Task: estimate the r2SCAN+rVV10 with HSE06 band edges result for the SrO2 (001)/Rb2PaF7 (20-1) heterojunction.
Answer: valence offset (film less substrate) 3.59 eV and conduction offset (film less substrate) 2.37 eV

Q: What does r2SCAN give for Sc4RhPt5 [No. 12]?
A: The unscreened plasma energy of free electrons is 3.33 eV, the least unscreened plasma energy over polarisations is 3.25 eV, the lowest plasmon is 12.09 eV, the plasmonic quality −ε1/ε2 at 633 nm is 0.05, the sunlight absorbed by an opaque piece is 42 % and the daylight through a 10 nm film is 26 %.

Task: estimate the r2SCAN result for Sc6Ru5Zn [No. 71].
Answer: field gradient Vzz (Zn) 1.80 ×10²¹ V/m², field gradient's asymmetry (Zn) 0.18, quadrupole coupling size (Zn) 5.31 MHz and highest NQR line (Zn) 1.58 MHz

Q: What does HSE06 give for a Va_Ge center in PdGeSeS2 [No. 12] (remark: further charges may be stable)?
A: The transition level above valence band (+2/0) is 0.74 eV, the transition level below conduction band (+2/0) is 1.30 eV, the transition level above valence band (0/-1) is 1.23 eV, the transition level below conduction band (0/-1) is 0.81 eV, the transition level above valence band (-1/-2) is 1.27 eV and the transition level below conduction band (-1/-2) is 0.77 eV.

Task: estimate the MS2 result for a K2NaNbSe4(001) slab [No. 121] (d_slab = 10.9 Å).
Answer: surface electron affinity 3.74 eV

Q: What does v2-sregTM give for NiSbO2 [No. 20] (ferromagnetic)?
A: The net magnetic moment is 0.26 μB per atom.

Q: What does r2SCAN+rVV10 and r2SCAN give for TlCuThSe3 [No. 63]?
A: The strongest infrared line is 142 cm-1, the strongest infrared line's intensity is 313 km/mol, the total infrared intensity is 1207 km/mol and the highest polar longitudinal frequency is 223 cm-1.

Q: What does r2SCAN give for a neutral Va_Ca center in calcium thioaluminate [No. 70] (8b lattice site, (x, y, z) = (0.12, 0.12, 0.62), Ca-rich chemical potential limit)?
A: The formation energy is 7.56 eV.

Q: What does HSE06 give for Nb2F13 [P-1]?
A: The calculated least direct gap is 3.06 eV.

Q: What does G0W0 from r2SCAN give for Ti3Ta [No. 225]?
A: The lifetime of electrons at 2 eV by G0W0 is 3.6 fs, the inelastic mean free path of electrons at 2 eV by G0W0 is 1.6 nm, the inelastic mean free path of electrons at 5 eV by G0W0 is 0.4 nm, the lifetime of holes at 2 eV by G0W0 is 2.1 fs and the inelastic mean free path of holes at 2 eV by G0W0 is 0.7 nm.

Q: What does r2SCAN give for CaY [No. 164]?
A: The interband ε2 (3 eV) is 5.3 and the interband ε2 (5 eV) is 2.9.

Task: estimate the r2SCAN result for an ordered Cs0.5K0.5ClO4(10-14) slab [No. 166].
Answer: surface energy 0.12 J/m²

Q: What does r2SCAN give for a tantalum dioxide(302) slab [No. 61] (0.125 O (out of TaO2) termination above a half-occupied layer of TaO2, TaO1.875 (out of TaO2) and TaO2)?
A: The surface energy is 1.70 J/m².

Q: What does r2SCAN+rVV10 give for TiN (100) on top of cubic ZrO2 (111) (remark: this method failed a lab check: work of separation)?
A: The work of separation is 1.43 J/m².

Task: estimate the r2SCAN result for YHf2Cu6 [No. 191].
Answer: interband ε2 (3 eV) 9.5 and interband ε2 (5 eV) 5.6

Q: What does r2SCAN give for MnPd6Cu5 [Cmmm] (remark: metallic, and in good metals electrons carry most of the heat)?
A: The bulk over shear modulus is 3.26, the longitudinal sound speed is 4.77 km/s, the transverse sound speed is 2.22 km/s, the mean sound speed is 2.50 km/s, the Debye temperature is 313 K and the minimum lattice thermal conductivity is 0.91 W/(m K).

Task: estimate the HSE06 result for CdSn2Se2Te [Cmc21] (on the lattice of PbSn2Se2Te).
Answer: calculated band gap 0.00 eV

Q: What does r2SCAN+rVV10 give for Rb4PbBr6 [R-3c]?
A: The electrons per atom (filled shells, Rb 4p) is 6.0, the band centre from the valence band top (filled shells, Rb 4p) is -9.64 eV, the electrons per atom (filled shells, Pb 6s) is 1.9, the band centre from the valence band top (filled shells, Pb 6s) is -6.25 eV, the electrons per atom (filled shells, Pb 6p) is 1.5 and the electrons per atom (filled shells, Br 4p) is 5.6.

Q: What does r2SCAN+rVV10 with HSE06 band edges give for Ge vacancy in GeAsSe [C2/m] (in the growth that favours it most)?
A: The formation energy with Fermi level at valence band top (charge 0) is 1.73 eV, the formation energy with Fermi level at valence band top (charge -1) is 2.71 eV and the formation energy with Fermi level at valence band top (charge -2) is 3.60 eV.

Task: estimate the r2SCAN with HSE06 band edges result for a N_Sn center in spinel tin nitride (8a (0.12, 0.12, 0.12)) (remark: further charges may be stable).
Answer: transition level below conduction band (+1/0) 0.01 eV

Q: What does r2SCAN give for CuAu5 [P-62m]?
A: The plasma frequency is 8.10 eV, the rms Fermi velocity is 12.0 ×10⁵ m/s, the resistivity times mean free path is 9.26 ×10⁻¹⁶ Ω m², the lowest plasma frequency is 8.06 eV, the highest plasma frequency is 8.12 eV and the resistivity times mean free path along best axis is 9.12 ×10⁻¹⁶ Ω m².

Q: What does r2SCAN give for RbBa3TaO6 [No. 167]?
A: The mean Bader charge (Rb) is 0.79 e, the mean Bader charge (Ba) is 1.56 e, the mean Bader charge (Ta) is 2.90 e and the mean Bader charge (O) is -1.39 e.

Task: estimate the r2SCAN result for a ZrSn2(111) slab [No. 70] (Sn termination above Sn and Zr).
Answer: outer atoms move out from slab middle (Sn) -0.19 Å

Q: What does r2SCAN+rVV10 give for C8H7NO2S [No. 14]?
A: The hole mass (at 2° from c) is 2.3 m_e, the hole mass (at 2° from the normal to the bc plane) is 27 m_e and the hole mass (along b) is 28 m_e.

Q: What does TM give for a neutral Ir_In center in IrInO4 [No. 109] (periodic cell with 24 atoms)?
A: The density of states within about 0.4 eV of the Fermi level is 0.529 states/eV per atom.

Task: estimate the r2SCAN result for Ti4O3NF4 [No. 123].
Answer: calculated band gap 0.00 eV

Q: What does HSE06 give for Sr2ErRuO6 [P21/c] (remark: 4f levels left out)?
A: The calculated band gap is 2.35 eV.

Task: estimate the r2SCAN result for a neutral O vacancy in BaSiTeO6 [P312] (O-rich).
Answer: formation energy 2.79 eV

Task: estimate the LDA result for CsCl-type potassium hydride (ε_biax = +2.4% in the (001) plane).
Answer: static dielectric constant 10.7

Q: What does LDA give for silicon carbide [No. 187] (-1% [11-20] uniaxial strain)?
A: The energy relative to the unstrained cell is 2.020 meV/atom and the uniaxial stress, positive in tension is -4.896 GPa.

Task: estimate the CHGNet 0.3.0 (machine-learned potential) result for L21 ScCu2In (remark: without LO-TO splitting).
Answer: highest zone-center phonon frequency 148 cm⁻¹

Task: estimate the r2SCAN result for Sc7Ir2S2 [Imm2].
Answer: nearest neighbours (Sc–Ir) 2.60 Å and nearest neighbours (Sc–S) 2.66 Å